compound	space group	method	result
CdCu2GeTe4	I-4, tetragonal	PBE	unit cell volume (16 atoms) 474.4 Å³
wurtzite InP	P63mc, hexagonal	r²SCAN	unit cell volume 102.9 Å³; number of formula units Z 2; volume per atom 25.73 Å³
AuPt	R-3m, rhombohedral	PBEsol	unit cell volume (hexagonal axes) 95.52 Å³; number of formula units Z 3
Mg4LaAg	P4/mmm	AM05	unit cell volume (Z = 1) 138.5 Å³